We ran DFT (r2SCAN) on orthorhombic Hf4BN (space group Cmmm) and found that its formation energy from the elements is -0.85 eV per atom.
When trigonal strontium calcium oxide Sr2CaO3 (space group P-3m1) is calculated with DFT (r2SCAN), the formation energy from the elements is -3.03 eV per atom.
When monoclinic Sc2Zr2Co2In5 intermetallic (space group P2/m) is calculated with DFT (r2SCAN), the formation energy from the elements is -0.43 eV per atom.
We ran DFT (PBEsol) on cubic ordered Mo3Sb0.5As0.5 (space group Pm-3) and found that its formation energy from the elements is 0.01 eV per atom.
We ran DFT (r2SCAN) on Ca2YCu2Si2S (space group R-3m) and found that its formation energy from the elements is -1.02 eV per atom.
When rock-salt CaS is calculated with BLYP, the formation energy from the elements is -2.30 eV per atom. Measurements on it find a formation enthalpy of -2.5 eV/atom (cubic).
When cubic francium lithium americium iodide Fr2LiAmI6 (space group Fm-3m) is calculated with r2SCAN+rVV10, the formation energy from the elements is -1.54 eV per atom.
When monoclinic tantalum molybdenum nitride Ta3MoN4 (space group P2/m) is calculated with DFT (PBEsol), the formation energy from the elements is -1.00 eV per atom.
When monoclinic Cu2CdIn2Se3S2 (space group Cm) is calculated with DFT (LDA), the formation energy from the elements is -0.51 eV per atom.
When cubic manganese germanide MnGe4 (space group Im-3m) is calculated with DFT (LDA), the formation energy from the elements is 0.16 eV per atom.
We ran r2SCAN+rVV10 on monoclinic yttrium zinc chloride YZnCl5 (space group C2/c) and found that its formation energy from the elements is -2.12 eV per atom.
We ran DFT (r2SCAN) on rhombohedral technetium copper fluoride TcCuF6 (space group R-3) and found that its formation energy from the elements is -2.03 eV per atom.
When orthorhombic Sr3Co2O5Br2 (space group Cmce) is calculated with r2SCAN+U+rVV10, the formation energy from the elements is -2.20 eV per atom.
When rhombohedral nickel zirconium fluoride NiZrF6 (space group R-3) is calculated with hybrid DFT (HSE06), the formation energy from the elements is -3.40 eV per atom.
We ran TM on rhombohedral platinum selenide Pt2Se3 (space group R-3m) (remark: doubtful: it includes the strain energy of another functional's geometry) and found that its formation energy from the elements is -0.15 eV per atom.
We ran DFT (r2SCAN) on tetragonal yttrium palladium nitride Y2PdN2 (space group I4/mmm) and found that its formation energy from the elements is -1.56 eV per atom.